Calculated properties

1. NaIn2PaTe4 (space group P2/m): r2SCAN+rVV10 energy above hull 90 meV/atom, cohesive energy 3.62 eV/atom, states at Fermi level 0.43 per eV per atom, unenhanced Sommerfeld coefficient 8.16 mJ/(mol K²), density 6.34 g/cm³, formation energy with spin-orbit coupling -0.708 eV/atom
2. tetragonal AuSi3Sr (space group #107): r2SCAN energy above hull 77 meV/atom, cohesive energy 4.22 eV/atom, states at Fermi level 0.24 per eV per atom, unenhanced Sommerfeld coefficient 2.85 mJ/(mol K²), density 6.31 g/cm³, formation energy with spin-orbit coupling -0.398 eV/atom; vs measured: Sommerfeld coefficient = 6 mJ/(mol K²) (BaNiSn3 type, polycrystal, specific heat)
3. CaMg6Zr (space group P-6m2): r2SCAN energy above hull 75 meV/atom, cohesive energy 2.23 eV/atom, states at Fermi level 0.71 per eV per atom, unenhanced Sommerfeld coefficient 13.36 mJ/(mol K²), density 2.41 g/cm³
4. SrGa2B2O7 (space group Cmcm): r2SCAN vibrational entropy (50 K) 16 J/(mol K), vibrational entropy (100 K) 58 J/(mol K), vibrational entropy (200 K) 139 J/(mol K), vibrational entropy (298 K) 210 J/(mol K), vibrational entropy (600 K) 370 J/(mol K), vibrational entropy (1000 K) 506 J/(mol K)
5. tetragonal La2SnZn (space group #123): r2SCAN energy above hull 104 meV/atom, cohesive energy 3.74 eV/atom, states at Fermi level 0.60 per eV per atom, unenhanced Sommerfeld coefficient 5.60 mJ/(mol K²), density 6.63 g/cm³, formation energy with spin-orbit coupling -0.596 eV/atom
6. orthorhombic S4TaZr (space group #26): r2SCAN+rVV10, harmonic, at constant volume harmonic heat capacity at 298 K by r2SCAN 133.8 J/(mol K)
7. orthorhombic Al2Co3Ti (space group #65): PBEsol+DMFT electronic heat capacity coefficient γ 15.408 mJ/(mol K²)
8. Au4Sn5Bi (space group Immm): r2SCAN energy above hull 97 meV/atom, cohesive energy 3.24 eV/atom, states at Fermi level 0.45 per eV per atom, unenhanced Sommerfeld coefficient 10.7 mJ/(mol K²), density 10.12 g/cm³, formation energy with spin-orbit coupling -0.028 eV/atom
9. monoclinic AsBaO6V (space group #14): r2SCAN isochoric heat capacity (50 K) 35.1 J/(mol K), isochoric heat capacity (100 K) 78.3 J/(mol K), isochoric heat capacity (200 K) 134.1 J/(mol K), isochoric heat capacity (298 K) 164.7 J/(mol K), isochoric heat capacity (600 K) 203.4 J/(mol K), isochoric heat capacity (1000 K) 216.0 J/(mol K)
10. Zr5BN4 (space group I4/m): PET-MAD corrected by r2SCAN, by thermodynamic integration heat of fusion by a potential corrected by DFT 582 kJ/mol, change of volume on melting by a potential corrected by DFT 17.9 %, melting point 3121 K
11. Ag2BiS3 (space group P-1): r2SCAN energy above hull 43 meV/atom, cohesive energy 3.02 eV/atom, states at Fermi level 0.41 per eV per atom, unenhanced Sommerfeld coefficient 5.82 mJ/(mol K²), density 6.78 g/cm³, formation energy with spin-orbit coupling -0.156 eV/atom
12. rhombohedral Ga4LaNiPd2 (space group #166): r2SCAN energy above hull 94 meV/atom, cohesive energy 4.14 eV/atom, states at Fermi level 0.47 per eV per atom, unenhanced Sommerfeld coefficient 8.88 mJ/(mol K²), density 8.23 g/cm³
13. rhombohedral Se3Ti2 (space group #167), (0001) in-plane biaxial strain of +0.5%: PBEsol+DMFT electronic heat capacity coefficient γ 16.235 mJ/(mol K²)
14. triclinic Ca8Ga3 (space group #2): r2SCAN energy above hull 12 meV/atom, cohesive energy 2.63 eV/atom, states at Fermi level 0.19 per eV per atom, unenhanced Sommerfeld coefficient 5.1 mJ/(mol K²), density 2.62 g/cm³
15. tetragonal IrPt3 (space group #123): PET-OMAD-S (machine-learned potential) lowest optical phonon at the zone centre (negative if imaginary) 82.70 cm⁻¹, mean linear thermal expansion coefficient at 300 K 6.812 10⁻⁶/K, mean Grüneisen parameter at 300 K 2.150, heat capacity at constant pressure at 300 K 97.72 J/(mol K), entropy at 298.15 K 154.52 J/(mol K)
16. tetragonal Al4IrLa2Pd3 (space group #115): r2SCAN energy above hull 11 meV/atom, cohesive energy 5.07 eV/atom, states at Fermi level 0.71 per eV per atom, unenhanced Sommerfeld coefficient 16.8 mJ/(mol K²), density 7.66 g/cm³, formation energy with spin-orbit coupling -0.896 eV/atom
17. tetragonal As4Cu3Sr2 (space group #115): r2SCAN energy above hull 13 meV/atom, cohesive energy 3.62 eV/atom, states at Fermi level 0.18 per eV per atom, unenhanced Sommerfeld coefficient 3.87 mJ/(mol K²), density 6.09 g/cm³
18. tetragonal MnSi2TiY2 (space group #115): r2SCAN energy above hull 0.0 meV/atom, cohesive energy 4.96 eV/atom, states at Fermi level 0.44 per eV per atom, unenhanced Sommerfeld coefficient 6.24 mJ/(mol K²), density 4.67 g/cm³
19. tetragonal Ag2BiSc (space group #123): r2SCAN energy above hull 154 meV/atom, cohesive energy 3.28 eV/atom, states at Fermi level 0.28 per eV per atom, unenhanced Sommerfeld coefficient 2.64 mJ/(mol K²), density 9.18 g/cm³, formation energy with spin-orbit coupling -0.250 eV/atom
20. cubic Al2La6NO (space group #225): r2SCAN+rVV10 energy above hull 0.0 meV/atom, cohesive energy 5.26 eV/atom, states at Fermi level 0.43 per eV per atom, unenhanced Sommerfeld coefficient 10.2 mJ/(mol K²), density 5.92 g/cm³
21. orthorhombic PSSc (space group #62): r2SCAN energy above hull 83 meV/atom, cohesive energy 4.97 eV/atom, states at Fermi level 0.04 per eV per atom, unenhanced Sommerfeld coefficient 0.30 mJ/(mol K²), density 3.51 g/cm³
22. amorphous Mo57N24Zn19: r2SCAN (remark: a learned potential made the glass) vibrational entropy at 300 K 3.26 k_B per atom, zero-point energy 47.8 meV/atom
23. hexagonal NbS2 (space group #187): PBEsol+DMFT electronic heat capacity coefficient γ 7.803 mJ/(mol K²); vs measured: NbS2 (2H, P63/mmc): Sommerfeld coefficient = 18 mJ/(mol K²) (approximate value)
24. Ni2SnTe2, sheet, two layers, parallel, Te over Te: PBEsol+DMFT electronic heat capacity coefficient γ 7.840 mJ/(mol K²)
25. gamma-MoC (space group P-6m2): PET-OMAD-S (machine-learned potential) mean linear thermal expansion coefficient at 300 K 4.577 10⁻⁶/K, mean Grüneisen parameter at 300 K 1.516, heat capacity at constant pressure at 300 K 35.72 J/(mol K), entropy at 298.15 K 28.34 J/(mol K); vs measured: MoC (hexagonal): linear thermal expansion coefficient = 5.76 10⁻⁶/K; MoC (phase not stated): heat capacity = 8.99 cal/(mol K) (298 K), standard entropy = 36.7 J/(mol K) (298.15 K)
26. Ag2InTe3 (space group Cc): r2SCAN, harmonic ratio of the lowest phonon gap's upper edge to its lower (1 if there is no gap) by r2SCAN 1.06, zero-point energy by r2SCAN 18.2 meV per atom, vibrational entropy at 298 K by r2SCAN 289.8 J/(mol K)
27. monoclinic Cr3O8Rb (space group #12): r2SCAN+U vibrational entropy (50 K) 29 J/(mol K), vibrational entropy (100 K) 79 J/(mol K), vibrational entropy (200 K) 176 J/(mol K), vibrational entropy (298 K) 254 J/(mol K), vibrational entropy (600 K) 426 J/(mol K), vibrational entropy (1000 K) 569 J/(mol K)
28. orthorhombic AlPdSc (space group #62): r2SCAN energy above hull 0.0 meV/atom, cohesive energy 4.80 eV/atom, states at Fermi level 0.45 per eV per atom, unenhanced Sommerfeld coefficient 3.15 mJ/(mol K²), density 5.62 g/cm³
29. orthorhombic ordered Cd0.2Zn0.8O (space group #36): a learned potential, harmonic, at constant volume, without any electrons' part, on a structure that the potential relaxed and DFT didn't harmonic heat capacity at 298 K by a learned potential 39.8 J/(mol K)
30. tetragonal Al2La3Zn (space group #123): r2SCAN energy above hull 58 meV/atom, cohesive energy 3.77 eV/atom, states at Fermi level 0.69 per eV per atom, unenhanced Sommerfeld coefficient 9.84 mJ/(mol K²), density 5.43 g/cm³
31. tetragonal Ga6LaPd (space group #123): r2SCAN vibrational entropy (50 K) 38.4 J/(mol K), vibrational entropy (100 K) 114.4 J/(mol K), vibrational entropy (200 K) 228.8 J/(mol K), vibrational entropy (298 K) 304.0 J/(mol K), vibrational entropy (600 K) 440.0 J/(mol K), vibrational entropy (1000 K) 541.6 J/(mol K)
32. monoclinic CuF8Sr2 (space group #12), using the Ca2CuF8 cell parameters: PBEsol+DMFT electronic heat capacity coefficient γ 38.19 mJ/(mol K²)